Calculated properties

r2SCAN+rVV10 run on BaAg₂CrSe₄ (I222, no. 23) finished: worst-axis ρ0λ = 316 ×10⁻¹⁶ Ω m², transport spin polarization = -12 %
DFT (r2SCAN) run on Mg₅RhIn₂ (I4/mmm, no. 139) finished: worst-axis ρ0λ = 12.7 ×10⁻¹⁶ Ω m²